Computed values

At the r²SCAN level, Ga$_5$In$_3$N$_8$ [P3m1] shows a unit cell volume of 206.6 Å³ and a number of formula units Z of 1.